Simulation summary

| compound | space group | functional | vibrational contribution to the entropy at 50 K [J/(mol K)] | vibrational contribution to the entropy at 100 K [J/(mol K)] | vibrational contribution to the entropy at 200 K [J/(mol K)] | vibrational contribution to the entropy at 298 K [J/(mol K)] | vibrational contribution to the entropy at 600 K [J/(mol K)] | vibrational contribution to the entropy at 1000 K [J/(mol K)] |
|---|---|---|---|---|---|---|---|---|
| K2Sm2IrO7 | R-3c | r2SCAN | 26 | 89 | 203 | 293 | 480 | 628 |
| barium zinc antimonide (Ba2ZnSb2) | Cmc2_1 | r2SCAN+rVV10 | 44.5 | 107.5 | 186.5 | 235.0 | 321.0 | 385.0 |